We ran r2SCAN on Ca3Ag2Au4 (C2/m, No. 12) and found that its permittivity at 633 nm (ε1) is -6.0 and its permittivity at 633 nm (ε2) is 12.

We ran r²SCAN+rVV10 on C22H28Cl6O2Sn2 (P-1) and found that its energy above hull is 128 meV/atom, its cohesive energy is 4.53 eV/atom, its density is 1.95 g/cm³ and its formation energy with spin-orbit coupling is -0.276 eV/atom.

When Sc3AlO6 (Cmc21, No. 36) (temperature: 600 K) is calculated with r2SCAN, the median free path (heat carriers) is 6.6 nm, the median speed (heat carriers) is 4.1 km/s and the median lifetime (heat carriers) is 1.4 ps.

We ran r2SCAN on TiAl2Ge (I4/mmm, No. 139) and found that its permittivity at 633 nm (ε1) is 8.8 and its permittivity at 633 nm (ε2) is 37.

When CsAgMgTe2 (I-4m2, No. 119) (uniaxial strain ∥ [100]: +3%) is calculated with PBEsol+D3(BJ)-ATM, the energy relative to the unstrained cell is 4.054 meV/atom and the uniaxial stress, positive in tension is 1.441 GPa.

We ran r²SCAN+rVV10 on a film of Pm-3m TmIn3 (110) on Pnma YScO3 (001), lattice match 2 and found that its shortest distance across is 2.09 Å and its interface dipole is 0.783 eV.

We ran PBEsol on CsSrCO3F (P-6m2) (+1.5% biaxial strain in the (11-20) plane, other dimensions held) and found that its lowest optical phonon at the zone centre (negative if imaginary) is 81.93 cm⁻¹, its mean electronic relative permittivity is 2.567 and its long-wavelength refractive index (mean over directions) is 1.602.

We ran r2SCAN on In2MoTeO8 (Cmmm) and found that its reflectance (450 nm) is 14 %, its reflectance (550 nm) is 21 %, its reflectance (633 nm) is 31 % and its reflectance (650 nm) is 32 %.

We ran r2SCAN on the (0001) surface of Zr5N6 (R-3m) and found that its surface energy is 0.03 J/m².

We ran r2SCAN on SrTaSbO6 (P-31c, No. 163) and found that its mean electron effective mass is 0.84 electron masses.

When CuV3O8 (Cm) is calculated with PBEsol+U (remark: signs depend on the cell's orientation), the piezoelectric strain coefficient (d31) is -14.0 pC/N, the piezoelectric strain coefficient (d32) is 4.6 pC/N, the piezoelectric strain coefficient (d33) is 17.1 pC/N and the piezoelectric strain coefficient (d35) is 0.1 pC/N.

When the (101) surface of MgHgCd2S4 (I-42m, No. 121) (top layer a half layer of Hg, then S, from the bulk band edges) is calculated with HSE06, the surface ionization energy is 7.11 eV.

When C10H16Cl4Se (C2/c, No. 15) is calculated with r²SCAN+rVV10, the field gradient Vzz (Se) is 43.5 ×10²¹ V/m² and the field gradient's asymmetry (Se) is 0.77.

When Mg6In5Al (Immm) is calculated with r2SCAN, the volume is 22.0 Å³ per atom.

When LaMn2B6 (Immm) is calculated with r2SCAN, the calculated band gap is 0.00 eV.

When Mg2Ag3 (I4/mmm, No. 139) is calculated with r2SCAN, the colour CIELAB (L*) is 89, the colour CIELAB (a*) is 3, the colour CIELAB (b*) is 4 and the colour CIELAB (C*) is 5.

When HgWI6 (P-1, No. 2) is calculated with HSE06+D3, the calculated band gap is 0.72 eV.

When Cr2Ti3Sb(PO4)6 (P1, No. 1) is calculated with r²SCAN+U, the bulk over shear modulus is 2.09, the longitudinal sound speed is 6.40 km/s, the transverse sound speed is 3.46 km/s, the mean sound speed is 3.86 km/s, the Debye temperature is 491 K and the minimum lattice thermal conductivity is 1.4 W/(m K).

We ran r2SCAN on MoO3 (P2/c) and found that its bulk modulus is 34 GPa.

We ran r2SCAN on Zr2FeRh (Fm-3m, No. 225) and found that its density is 8.252 g/cm³, its mean distance to the nearest neighbour is 2.815 Å, its lattice constant a is 6.500 Å and its shortest distance from Rh to another atom is 2.815 Å.

We ran r2SCAN on Pd5Pt5Cu2 (C2/m) and found that its formation energy is -0.08 eV per atom.

We ran r2SCAN on Hf4TiSn3O16 (P1, No. 1) and found that its bulk modulus is 188 GPa.

When Au3In (Pm-3m) is calculated with r2SCAN, the formation energy is -0.12 eV per atom.

When Fm-3m MgS(100) on R3m GeTe(11-20) is calculated with r²SCAN+rVV10, the work of separation is 0.331 J/m², the shortest distance across is 3.21 Å and the interface dipole is -0.0519 eV.